Computed values

[r2SCAN+rVV10] Bi1 Pd2 S6 Zr1 (space group Pm): net moment per formula unit = 0.00 μB
[HSEsol] Na4Li8Sn3Te2S10 (space group C2): net moment per formula unit = 0.00 μB
[HISS] Ag1 Au2 Co1 In1 (space group P3m1) (remark: another spin order may be lower): net moment per formula unit = 2.02 μB
[r²SCAN] cubic LaOF (space group F-43m): net moment per formula unit = 0.00 μB
[WC] Mg1 Mn1 Te2 (space group P-4m2) (remark: not the ground state): net moment per formula unit = 5.0 μB
[r²SCAN] Mg3 Y2 Zn3 (space group R3m): net moment per formula unit = 0.00 μB
[r2SCAN+rVV10] Mn2 Te5 V1 (space group C2/m): net moment per formula unit = 9.10 μB
[BEEF-vdW] Ca2CuAgCoO2S2 (space group I-4m2) (remark: another spin order may be lower): net moment per formula unit = 1.67 μB
[r²SCAN] Ge1 P2 S6 Zn1 (space group P-31c): net moment per formula unit = 0.00 μB
[r²SCAN] Al2 Ba1 Ir3 Pt1 Zr2 (space group P4/nmm): net moment per formula unit = 0.00 μB
[AM05] Cr1 N5 Ti2 Zr2 (space group I4mm) (remark: not the ground state): net moment per formula unit = 2.59 μB
[r²SCAN] Hf5 Ir1 Mn4 (space group P4/mmm): net moment per formula unit = 0.00 μB
[LDA+SOC] VWSe2Te2 (space group P3m1) (remark: another spin order may be lower): net moment per formula unit = 0.74 μB
[r2SCAN+rVV10] Ba3 S7 V2 (space group P6₃): net moment per formula unit = 2.00 μB
[EV93] M'-DyTaO₄ (remark: not the ground state): net moment per formula unit = 5.00 μB
[r²SCAN] C1 O6 Sc6 (space group R-3m): net moment per formula unit = 0.00 μB
[r²SCAN] TlAg2S2 (space group I4/mmm): net moment per formula unit = 0.00 μB
[HSE] Hg7 O24 Si12 (space group P6/mmm): net moment per formula unit = 0.00 μB
[r²SCAN] Be1 Cr2 Si3 (space group P3₁12): net moment per formula unit = 1.58 μB
[r2SCAN+U] Fe1 Mo2 Na1 O8 (space group C2/c): net moment per formula unit = 0.00 μB
[PBE+U] Ca4GdB3O10 (space group Cm) (remark: other calculations of this phase find no net moment): net moment per formula unit = 7.00 μB
[r2SCAN+rVV10] K3BiO4 (space group P-1): net moment per formula unit = 0.00 μB
[LDA] Co1 Hf1 In1 Ni1 (space group F-43m): net moment per formula unit = 0.50 μB
[HISS] Ag1 Mn1 Se2 (space group R3m) (remark: not the ground state): net moment per formula unit = 4.0 μB
[r²SCAN] Mn2 N1 (space group P4₂/mnm): net moment per formula unit = 0.00 μB
[r2SCAN+rVV10] Ca1 Fe1 O1 Se1 (space group P2₁): net moment per formula unit = 0.00 μB
[HSE06+D3] Ir1 S1 Se2 Y1 (space group Pnma): net moment per formula unit = 0.00 μB
[LDA] Cr1 O2 Sb2 Se3 (space group I4/mmm) (remark: other calculations of this phase find no net moment): net moment per formula unit = 2.80 μB
[r²SCAN] Cs1 Nb2 Nd1 O7 (space group Pmc2₁) (remark: 4f moments left out): net moment per formula unit = 0.00 μB
[r²SCAN] C4 Hf1 Ti5 (space group C2/m): net moment per formula unit = 0.00 μB
[r²SCAN] LaNpSn6 (space group P4/mmm): net moment per formula unit = 0.00 μB
[r²SCAN] Rb2NiP2 (space group Ibam): net moment per formula unit = 0.00 μB